Calculated properties

When ZrTaCo2 in Amm2 is calculated with r2SCAN with spin–orbit coupling, the magnetocrystalline anisotropy K is 0.77 MJ/m³ and the anisotropy energy E$_{ani}$ is 0.15 meV per magnetic atom.

When orthorhombic NiRh$_4$Pt$_5$ in Pmmm is calculated with r2SCAN with spin–orbit coupling, the magnetocrystalline anisotropy K is 1.92 MJ/m³ and the anisotropy energy E$_{ani}$ is 0.57 meV per magnetic atom.

When tetragonal CrPd$_9$Sb$_2$ in P4/mmm is calculated with r2SCAN with spin–orbit coupling, the magnetocrystalline anisotropy K is 0.18 MJ/m³ and the anisotropy energy E$_{ani}$ is 0.21 meV per magnetic atom.

When monoclinic Rh$_2$Pt$_8$Ag in C2/m is calculated with r2SCAN with spin–orbit coupling, the magnetocrystalline anisotropy K is 1.56 MJ/m³, the anisotropy energy E$_{ani}$ is 0.81 meV per magnetic atom, the magnetocrystalline anisotropy field μ₀H_A is 13 T, the κ (magnetic hardness) is 4.74, the theoretical maximum energy product is 17 kJ/m³ and the spin magnetisation is 0.29 T.

We ran r2SCAN with spin–orbit coupling on orthorhombic SrSn$_2$F$_{11}$ in Cmmm and found that its magnetocrystalline anisotropy K is 0.027 MJ/m³ and its anisotropy energy E$_{ani}$ is 0.042 meV per magnetic atom.

When monoclinic FeNi$_7$Pd$_2$ in P2/m is calculated with r2SCAN with spin–orbit coupling, the magnetocrystalline anisotropy K is 0.83 MJ/m³, the anisotropy energy E$_{ani}$ is 0.075 meV per magnetic atom, the magnetocrystalline anisotropy field μ₀H_A is 2.4 T, the κ (magnetic hardness) is 1.18, the theoretical maximum energy product is 149 kJ/m³ and the spin magnetisation is 0.86 T.

When CoPd6Ag in P4/mmm is calculated with r2SCAN with spin–orbit coupling, the magnetocrystalline anisotropy K is 0.30 MJ/m³ and the anisotropy energy E$_{ani}$ is 0.22 meV per magnetic atom.

We ran r2SCAN with spin–orbit coupling on monoclinic C$_5$H$_6$MnN$_2$O$_6$ in P2$_1$/c and found that its magnetocrystalline anisotropy K is 0.029 MJ/m³ and its anisotropy energy E$_{ani}$ is 0.035 meV per magnetic atom.

We ran r2SCAN with spin–orbit coupling on orthorhombic VRhGe in Pnma and found that its magnetocrystalline anisotropy K is 0.41 MJ/m³ and its anisotropy energy E$_{ani}$ is 0.11 meV per magnetic atom.

We ran r2SCAN with spin–orbit coupling on ScFePd6 in P4/mmm and found that its magnetocrystalline anisotropy K is -0.25 MJ/m³, its anisotropy energy E$_{ani}$ is -0.19 meV per magnetic atom and its spin magnetisation is 0.43 T.

When monoclinic Fe$_3$PdP$_4$ in Pm is calculated with r2SCAN with spin–orbit coupling, the magnetocrystalline anisotropy K is 0.079 MJ/m³, the anisotropy energy E$_{ani}$ is 0.048 meV per magnetic atom and the spin magnetisation is 0.06 T.

We ran r2SCAN with spin–orbit coupling on tetragonal FeCuGe$_4$ in I4/mcm and found that its magnetocrystalline anisotropy K is 0.23 MJ/m³ and its anisotropy energy E$_{ani}$ is 0.13 meV per magnetic atom.

We ran r2SCAN with spin–orbit coupling on cubic Mn$_2$FeGe in F-43m and found that its magnetocrystalline anisotropy K is 1.01 MJ/m³ and its anisotropy energy E$_{ani}$ is 0.11 meV per magnetic atom.

We ran r2SCAN with spin–orbit coupling on orthorhombic TiV$_2$Se$_4$ in Fdd2 and found that its magnetocrystalline anisotropy K is 0.069 MJ/m³ and its anisotropy energy E$_{ani}$ is 0.030 meV per magnetic atom.

When tetragonal YFe$_4$Ge$_2$ in P4$_2$/mnm is calculated with r2SCAN with spin–orbit coupling, the magnetocrystalline anisotropy K is -0.90 MJ/m³, the anisotropy energy E$_{ani}$ is -0.15 meV per magnetic atom and the spin magnetisation is 1.08 T.

When hexagonal Fe$_4$Pd$_5$ in P6$_3$/mcm is calculated with r2SCAN with spin–orbit coupling, the magnetocrystalline anisotropy K is -0.24 MJ/m³, the anisotropy energy E$_{ani}$ is -0.047 meV per magnetic atom and the spin magnetisation is 1.32 T.